Simulation summary

IrSn2(311) surface in Fm-3m, 9.6 Å thick layer by HSEsol → DOS within ~0.2 eV of EF 0.460 states/eV per atom
AlHf3N2 in Immm by DFT-PBEsol → DOS within ~0.2 eV of EF 0.297 states/eV per atom